We ran r2SCAN+rVV10 on Nb3SICl6 (space group P3m1) and found that its hull distance is 12 meV/atom, its cohesive energy E_c is 4.50 eV/atom, its mass density is 4.16 g cm⁻³ and its ΔE_f with SOC is -1.520 eV/atom.

When Ge(BF4)2 (space group C2/m, No. 12) is calculated with r2SCAN+rVV10, the hull distance is 40 meV/atom, the cohesive energy E_c is 4.93 eV/atom and the mass density is 3.40 g cm⁻³.

When KLiTlCl3 (space group P21/m) is calculated with r2SCAN+rVV10, the hull distance is 47 meV/atom, the cohesive energy E_c is 3.30 eV/atom, the mass density is 3.39 g cm⁻³ and the ΔE_f with SOC is -1.800 eV/atom.

When RbK4Pu3O12 (space group I4/m) is calculated with r2SCAN+U, the hull distance is 20 meV/atom and the mass density is 5.87 g cm⁻³.

When SrMg2NiF8 (space group Cmmm, No. 65) is calculated with r2SCAN+U, the hull distance is 94 meV/atom and the mass density is 3.74 g cm⁻³.

When LiCeSnCl6 (space group P-31c, No. 163) is calculated with r2SCAN+U, the hull distance is 58 meV/atom and the mass density is 3.18 g cm⁻³.

When Zn4CoO5 (space group P3m1, No. 156) is calculated with r2SCAN+U, the hull distance is 2 meV/atom and the mass density is 5.61 g cm⁻³.

We ran r2SCAN+U on Sr2YbMoO6 (space group P21/c) and found that its hull distance is 0.0 meV/atom and its mass density is 6.56 g cm⁻³.

When C20H13BrO2S (space group P-1, No. 2) is calculated with r2SCAN+rVV10, the hull distance is 247 meV/atom, the cohesive energy E_c is 5.29 eV/atom and the mass density is 1.71 g cm⁻³.

We ran DFT-r2SCAN on Li2CdO2 (space group P-3m1, No. 164) and found that its hull distance is 0.0 meV/atom, its cohesive energy E_c is 3.67 eV/atom and its mass density is 5.21 g cm⁻³.

We ran r2SCAN+U on Ni2Sc2O7 (space group Fd-3m, No. 227) and found that its hull distance is 43 meV/atom and its mass density is 5.02 g cm⁻³.

Experiment gives Nb3Br8 (β, R-3m) a density of 5.404 g/cm³ (X-ray density). We ran r2SCAN+rVV10 on triniobium octabromide (space group P-3m1, No. 164) and found that its hull distance is 0.0 meV/atom, its cohesive energy E_c is 4.05 eV/atom and its mass density is 5.37 g cm⁻³.

When Cs2EuH4 (space group I4/mmm) is calculated with r2SCAN+rVV10, the hull distance is 56 meV/atom, the cohesive energy E_c is 2.32 eV/atom and the mass density is 4.05 g cm⁻³.

We ran r2SCAN+U on TlFeF4 (space group C2/c, No. 15) and found that its hull distance is 0.0 meV/atom, its mass density is 6.17 g cm⁻³ and its ΔE_f with SOC is -2.418 eV/atom.

We ran DFT-r2SCAN on Rb3Sr2PtO6 (space group C2/m, No. 12) and found that its hull distance is 62 meV/atom, its cohesive energy E_c is 4.11 eV/atom, its mass density is 5.80 g cm⁻³ and its ΔE_f with SOC is -1.752 eV/atom.

When AgCuIn10S16 (space group P-4m2, No. 115) is calculated with DFT-r2SCAN, the hull distance is 0.0 meV/atom, the cohesive energy E_c is 3.52 eV/atom and the mass density is 4.82 g cm⁻³.